Q: What does DFT-HSE06 give for NaGaSTe (Cc) (remark: without LO-TO splitting)?
A: The ω_max(Γ) is 358 cm-1.

Task: estimate the OFR2 result for Pt7Ge (Fm-3m).
Answer: DOS near EF (about ±0.2 eV) 1.081 states/eV per atom

Q: What does r2SCAN+rVV10 give for Ra(OH)2·H2O (Pmc21)?
A: The volume per atom is 11.0 Å³ per atom.

Q: What does DFT-r2SCAN give for zinc telluride (F-43m) (+3% [110]/[001] shear strain)?
A: The static dielectric constant ε0 is 10.5.
In experiments on unstrained ZnTe (sphalerite, F-43m), the static permittivity is 9.67.